Simulation summary

When V₄Sr₅O₁₅ (No. 164) is calculated with PBE+U, the volume of the conventional unit cell (24 atoms) is 295.2 Å³.
We ran r2SCAN meta-GGA on Ag3ZnIn (P-1) and found that its cell volume V (Z = 2) is 176.3 Å³.
We ran r2SCAN+rVV10 on C₆H₃O₄N₂Cl (No. 15) and found that its volume of the conventional unit cell is 723.2 Å³ and its number of atoms in the cell is 64.
We ran vdW-DF3-opt2 on VTaNb (No. 74) and found that its cell volume (Z = 4) is 201.1 Å³.
When OsTh (No. 221) is calculated with DFT (PBE), the unit-cell volume (2 atoms) is 45.40 Å³ and the volume per atom is 22.70 Å³.
When PtCo₄W (No. 216) is calculated with TM (remark: doubtful), the unit cell volume is 285.4 Å³ and the number of atoms in the cell is 24.
When InGa2BP4 (R3m) is calculated with GFN1-xTB (tight binding), the unit cell volume (hexagonal axes) is 495.4 Å³ and the number of formula units Z is 3.
When As₄Te₂S (No. 166) is calculated with vdW-DF3-opt2, the cell volume V (hexagonal axes, 21 atoms) is 511.2 Å³.
When LaScO3 (R-3c) is calculated with r2SCAN+U, the volume of the conventional unit cell (hexagonal axes) is 398.7 Å³ and the number of formula units Z is 6.
When PbSiP₂ (No. 160) is calculated with DFT-LDA, the unit-cell volume (hexagonal axes) is 303.3 Å³ and the number of atoms in the cell is 12.
When V2Al3Zn3 (C222) is calculated with MACE-MPA-0 (machine-learned potential), the unit cell volume is 227.6 Å³ and the number of formula units Z is 2.
When Al₂Au₃Pd₃ (No. 166) is calculated with DFT (PBE), the cell volume V (hexagonal axes) is 404.5 Å³ and the number of atoms in the cell is 24.
When Ba₂AgLiTe₂F₂ (No. 115) is calculated with r2SCAN meta-GGA, the unit cell volume is 198.9 Å³ and the number of formula units Z is 1.
When InLa₄RbTe₄ (No. 12) is calculated with r2SCAN+rVV10, the volume of the unit cell is 2206 Å³ and the number of atoms in the cell is 60.
We ran DFT (PBEsol) on AlGaZnO₄ (No. 74) and found that its volume of the conventional unit cell (Z = 4) is 278.4 Å³.
When Ge₂ZnO₃ (No. 12) is calculated with LAK, the cell volume V is 339.1 Å³, the number of formula units Z is 4 and the volume per atom is 14.13 Å³.